Computed values

r2SCAN predicts that MgCo₂Mn₂O₈ (Imm2, #44) has a unit-cell volume of 262.9 Å³ and a number of atoms in the cell of 26.

HSE06+D3(BJ) gives PtTe₂ (P-3m1, #164) a unit cell volume (Z = 1) of 69.34 Å³ and a volume per atom of 23.11 Å³.

HSE06 gives GaAlO3 (Pna21) a unit cell volume of 380.8 Å³, a number of atoms in the cell of 40 and a volume per atom of 9.520 Å³.

LDA predicts that Mg₂NiAu₃ (R-3m, #166) has a unit-cell volume (hexagonal axes, Z = 3) of 301.7 Å³ and a volume per atom of 16.76 Å³.

PBEsol predicts that Cd₂Hg₃ZnSe₃Te₃ (Cm, #8) has a unit-cell volume (Z = 2) of 729.3 Å³.

SCAN predicts that delafossite AgAlO2 (R-3m) has a cell volume (hexagonal axes, Z = 3) of 131.1 Å³.

PBEsol predicts that spinel MgIn2O4 (Fd-3m) has a conventional cell volume (Z = 8) of 713.5 Å³ and a volume per atom of 12.74 Å³.

r2SCAN predicts that Li3UO3N (Imm2) has a unit cell volume (16 atoms) of 166.2 Å³.

PBEsol predicts that Cd₂HgSe₃ (I-4m2, #119) has a unit cell volume of 342.0 Å³ and a number of formula units Z of 2.

GFN1-xTB (tight binding) gives rutile TiO₂ a unit cell volume (Z = 2) of 55.57 Å³.

HSE06 gives Cd₃HgSTe₃ (Pm, #6) a conventional cell volume of 261.6 Å³, a number of formula units Z of 1 and a volume per atom of 32.70 Å³.

r2SCAN predicts that LaSn (Pm-3m, #221) has a unit cell volume of 62.62 Å³ and a number of atoms in the cell of 2.

SOGGA gives TaTiC₂ (P-6m2, #187) a conventional cell volume (Z = 3) of 127.4 Å³.

optB86b-vdW predicts that B1 DyAs has a volume of the unit cell of 192.0 Å³, a number of formula units Z of 4 and a volume per atom of 24.00 Å³.

r2SCAN gives Zr₇NbO₁₆ (P1, #1) a volume of the conventional unit cell of 271.2 Å³ and a number of atoms in the cell of 24.

r2SCAN+rVV10 predicts that Ga₁₆TeO₂₄F₆ (P-3, #147) has a volume of the unit cell (Z = 1) of 475.6 Å³.

SCAN+rVV10 gives La₂O₂BrI (P4mm, #99) a unit-cell volume of 143.6 Å³, a number of formula units Z of 1 and a volume per atom of 23.94 Å³.

revPBE predicts that BaHgSe2 (Pmc21) has a volume of the unit cell of 540.3 Å³, a number of formula units Z of 4 and a volume per atom of 33.77 Å³.

MACE-MPA-0 (machine-learned potential) gives CoIrAgCu (P3m1, #156) a unit cell volume (4 atoms) of 56.35 Å³ and a volume per atom of 14.09 Å³.

rev-vdW-DF2 predicts that PbS (P-6m2, #187) has a unit cell volume (6 atoms) of 160.0 Å³.

r2SCAN predicts that Ga₅As₄Sb (I-4, #82) has a conventional cell volume of 477.4 Å³, a number of formula units Z of 2 and a volume per atom of 23.87 Å³.

r2SCAN predicts that Cu8Ga7TcO16 (P1) has a unit cell volume of 374.1 Å³ and a number of atoms in the cell of 32.

PBEsol predicts that Ag4AuIn3 (P2/m) has a unit-cell volume (Z = 1) of 149.4 Å³.

r2SCAN gives BaSrFe₂O₆ (P4/mmm, #123) a unit-cell volume (10 atoms) of 117.2 Å³.